DFT results

1. Ti5ZnAl3 (P63/mcm, no. 193): r²SCAN N(E_F) 0.59 per eV per atom
2. TiFeRhIn (F-43m, no. 216): r²SCAN N(E_F) 0.62 per eV per atom
3. MgZn2-type W2Ni3Si: r²SCAN N(E_F) 0.66 per eV per atom
4. Mg3MnAu12 (P4/mmm, no. 123): r²SCAN N(E_F) 0.28 per eV per atom
5. FeSi3 (P21/m): r²SCAN N(E_F) 0.13 per eV per atom
6. CaSnGe (Cmcm, no. 63): r²SCAN N(E_F) 0.41 per eV per atom
7. Ta3MoSeS7 (R3m, no. 160): r2SCAN+rVV10 N(E_F) 0.47 per eV per atom
8. Hf2VPt9 (P4/mmm): r²SCAN N(E_F) 0.36 per eV per atom
9. Ca2Pt3Sn (R-3m, no. 166): r²SCAN N(E_F) 0.46 per eV per atom
10. Ba2MgGa (Cmcm, no. 63): r²SCAN N(E_F) 0.61 per eV per atom
11. BaAlSn3 (Cmcm): r²SCAN N(E_F) 0.34 per eV per atom
12. SrPt2SnSb (P21/m, no. 11): r²SCAN N(E_F) 0.40 per eV per atom
13. Sm3Rh4Ge13 (Pm-3n, no. 223): r²SCAN N(E_F) 0.27 per eV per atom
14. Ir4ZnB3 (Pmmm, no. 47): r²SCAN N(E_F) 0.27 per eV per atom
15. Ti5Ru4Au (P4/mmm): r²SCAN N(E_F) 0.46 per eV per atom
16. Ta6WRu5 (Immm): r²SCAN N(E_F) 0.81 per eV per atom
17. PdRh3Te8 (C2/m, no. 12): r2SCAN+rVV10 N(E_F) 0.43 per eV per atom
18. Zn3In3Ga8 (Immm): r²SCAN N(E_F) 0.35 per eV per atom
19. Ti4Nb2Al3C3 (C2/c): r²SCAN N(E_F) 0.38 per eV per atom
20. Hf2FeAs2 (P63/mmc, no. 194): r²SCAN N(E_F) 0.49 per eV per atom
21. Zr4Zn3In (P4/mmm, no. 123): r²SCAN N(E_F) 0.47 per eV per atom
22. Cu2AuZn (Pmm2, no. 25): r²SCAN N(E_F) 0.28 per eV per atom
23. Ca2Ni2Al (C2/c): r²SCAN N(E_F) 0.45 per eV per atom
24. Hf3PdCu2Al3 (P-62m, no. 189): r²SCAN N(E_F) 0.36 per eV per atom
25. V7Ga (I4/mmm, no. 139): r²SCAN N(E_F) 0.78 per eV per atom
26. Sr2Cu2In (Immm, no. 71): r²SCAN N(E_F) 0.50 per eV per atom
27. AgAuZn4 (F-43m): r²SCAN N(E_F) 0.16 per eV per atom
28. Ba3CaNi (Pm-3m): r²SCAN N(E_F) 0.68 per eV per atom
29. HfZr2Ni4Ge4 (Immm): r²SCAN N(E_F) 0.32 per eV per atom
30. Ag3ZnIn (P-1, no. 2): r²SCAN N(E_F) 0.22 per eV per atom
31. MnCu6Ga2 (C2/m, no. 12): r²SCAN N(E_F) 0.27 per eV per atom
32. LaSc3Ag2 (P4/mmm): r²SCAN N(E_F) 0.76 per eV per atom